Calculated properties

With r²SCAN+U, we obtain for Pb2NpO5 in Immm an absolute value of the spin moment μ<sub>S</sub> at the Np site (SOC included) of 0.99 Bohr magnetons.

Calculations on WPd2Au in R-3m with PET-MAD-S 1.6 (machine-learned potential) yield a mean atomic volume of 15.8 Å³ per atom.

Calculations on TiFe<sub>2</sub>In in P4/mmm with r2SCAN meta-GGA (remark: doubtful: it relaxed to a cell whose proportions differ from the given one's by over 8%) yield a density of states within about 0.2 eV of the Fermi energy of 0.807 states/eV per atom, a mean Fermi velocity ⟨v<sub>F</sub>⟩ of 3.051 10⁵ m/s, a near-E<sub>F</sub> spin polarization of -26.41 %, a largest local spin magnetic moment μ<sub>spin</sub> of 2.675 Bohr magnetons and an orbital moment of the most magnetic element of 0.081 Bohr magnetons.

With r2SCAN meta-GGA, we obtain for Mn<sub>2</sub>SnS<sub>4</sub> in Fd-3m a net magnetic moment μ of 0.00 μB/atom.

With r2SCAN meta-GGA, we obtain for a (100) slab of BeSO<sub>4</sub> in I-4 a surface ionisation energy of 9.10 eV.

With HSE06 hybrid DFT, we obtain for Ti<sub>3</sub>Ag in Pm-3n ((001) biaxial strain, ε = -1%) a frequency of the lowest Γ-point optical mode (negative values denote imaginary frequencies) of 125.6 cm⁻¹.

Calculations on MgPt<sub>6</sub>Cu in Fm-3m with r2SCAN meta-GGA yield a Drude plasma frequency of 6.17 eV, a v<sub>F</sub>,rms of 5.25 ×10⁵ m/s and a ρ<sub>0λ</sub> product of 7.54 ×10⁻¹⁶ Ω m².

Calculations on LiAl<sub>3</sub>SnSb<sub>2</sub> in Imm2 (temperature: 300, carriers: holes, doping: 19) with AMSET in r²SCAN with spin-orbit coupling yield a μ<sub>h</sub> (AMSET, 300 K) of 476 cm²/Vs, a thermoelectric power from AMSET for 10¹⁹ holes/cm³ at room temperature of 233 μV/K and a maximum p-type power factor at room temperature from AMSET of 26.4 μW/(cm K²).

With MACE-MPA-0 (machine-learned potential), we obtain for MgSn<sub>2</sub>Se<sub>3</sub> in P-3m1 a heat of formation of -0.67 eV atom⁻¹.

Calculations on Rb2PmSmTe4 in P2/m with r²SCAN+rVV10 yield an effective mass of electrons at an angle of 2° to the normal of the ab plane of 0.73 mₑ and an effective electron mass m*<sub>e</sub> (⊥ to that direction) of 0.43 mₑ.

With DFT (PBEsol), we obtain for BaCu<sub>2</sub> in Fd-3m a compression modulus of 53 GPa.

Calculations on a (010) slab of Cr<sub>4</sub>N in Fdd2 (thickness t = 6.9 Å) with DFT-LDA yield a work function of 4.04 eV.

With r²SCAN with HSE06 band edges, we obtain for substitutional Si on the Al site in AgCd<sub>2</sub>AlO<sub>4</sub> in I-42m (at the chemical potentials of the host's decomposition phases) (remark: further charges may be stable; Its formation energy is below zero at every Fermi level, so either the crystal takes up this defect in bulk, or a competing phase that would limit it isn't listed) a defect formation energy at the valence band maximum (q = +1) of -1.36 eV.

With r2SCAN meta-GGA, we obtain for CoAl<sub>5</sub> in I4/mcm a minimum cobalt–aluminum bond distance d<sub>min</sub> of 2.37 angstrom.

With r2SCAN meta-GGA, we obtain for Ruddlesden–Popper Nd<sub>2</sub>Ti<sub>2</sub>O<sub>5</sub>S<sub>2</sub> a mean energy of the longitudinal polar phonons of 62 meV.

With SevenNet-l3i5+D3(BJ) (machine-learned potential), we obtain for LuNbO<sub>4</sub> in I4<sub>1</sub>/amd a mean atomic volume of 14.0 Å³ per atom.

With r2SCAN meta-GGA, we obtain for ordered NbAs<sub>0.5</sub>P<sub>0.5</sub> in Imm2 a Re ε<sub>r</sub> at 633 nm wavelength of 10 and an imaginary part of the dielectric constant at a wavelength of 633 nm of 23.

With r²SCAN+rVV10, we obtain for Ba<sub>3</sub>YbInS<sub>6</sub> in R-3c a J<sub>s</sub> of 0.040 T.

Calculations on a statistically disordered mixed crystal of Mo<sub>0.119</sub>W<sub>0.881</sub>S<sub>2</sub> in P6<sub>3</sub>/mmc with r²SCAN+rVV10 yield a heat of formation of -0.93 eV atom⁻¹.

Calculations on Y<sub>6</sub>GaSb<sub>2</sub> in P-62m with r²SCAN+rVV10 yield a resistivity–mean free path product along the worst axis of 61.8 ×10⁻¹⁶ Ω m² and a spin polarization P of the electric current of 12 %.

Calculations on a statistically disordered mixed crystal of Zr<sub>0.75</sub>Mn<sub>0.25</sub>Pt<sub>3</sub> in Pm-3m with r2SCAN meta-GGA yield a mean nearest-neighbour Mn–Pt distance of 2.82 angstrom and a mean nearest-neighbour Zr–Pt distance of 2.83 angstrom.

Calculations on NbAlCo4 in F-43m (1 + 1 superlattice) with DFT-LDA yield a density of states within about 0.4 eV of the Fermi energy of 1.237 states/eV per atom.

With r²SCAN+U, we obtain for Ti3SiO6 in P1 a heat of formation of -3.05 eV atom⁻¹.

Calculations on a NbN(100) (Fm-3m)/AlTi<sub>4</sub>N<sub>3</sub>(0001) (P6<sub>3</sub>/mmc) stack with r²SCAN+rVV10 yield a W<sub>sep</sub> of 3.76 J/m^2, a minimum interfacial distance of 2.14 angstrom and a ΔΦ (NbN relative to AlTi<sub>4</sub>N<sub>3</sub>) of -1.68 eV.

Calculations on manganotantalite (MnTa<sub>2</sub>O<sub>6</sub>) with r²SCAN+U shifted to the HSE06 gap yield a long-wavelength index of refraction of 2.13, an ε<sub>∞</sub> of 4.52, an index of refraction n for 589 nm light of 2.18, an optical anisotropy Δn in the long-wavelength limit of 0.047, an optical anisotropy Δn (589 nm) of 0.055 and an Abbe coefficient of 27. In experiments on it, the size of the birefringence is 0.15 (manganotantalite, single crystal, at 589 nm).

Calculations on a Br-on-Se antisite in Ba<sub>2</sub>AsSe<sub>3</sub>Br in Pnma (on the 8d position, fractional coordinates 0.21, 0.0, 0.42) with r²SCAN+rVV10 with HSE06 band edges yield a (+1/0) charge transition level above the VBM of 0.98 eV, a donor ionization energy (+1/0) of 1.61 eV, an acceptor ionization energy (0/-1) of 1.45 eV and a (0/-1) charge transition level below the CBM of 1.15 eV.

Calculations on Ni<sub>5</sub>AlSi in P4/mmm with r2SCAN meta-GGA yield a compression modulus of 196 GPa.

With HSE06 hybrid DFT, we obtain for Cs<sub>2</sub>Cu<sub>3</sub>HgF<sub>12</sub> in C2/m a computed electronic band gap of 0.00 eV.

Calculations on CaNi4B4 in P42/n with r2SCAN meta-GGA yield an average atomic basin volume of calcium from Bader analysis of 12.2 Å3, an average atomic basin volume of nickel from Bader analysis of 11.1 Å3 and an average atomic basin volume of boron from Bader analysis of 9.2 Å3.

Calculations on substitutional Zr on the Sr site in cubic perovskite SrFeO<sub>3</sub> (doped with 12.5% zirconium) with HSE06 hybrid DFT yield a total spin moment m<sub>s</sub> of the cell of 33.98 Bohr magnetons and a largest local spin magnetic moment μ<sub>spin</sub> of 3.904 Bohr magnetons.

Calculations on La<sub>2</sub>ZnMnO<sub>6</sub> in R-3 with r²SCAN+U yield an electron eff. mass (ab plane) of 1.2 mₑ and an electron effective mass m<sub>e</sub>* along the c direction of 2.3 mₑ.

Calculations on LaC<sub>2</sub>AtO<sub>6</sub> in C2/c with r2SCAN meta-GGA yield a heat of formation of -1.90 eV atom⁻¹.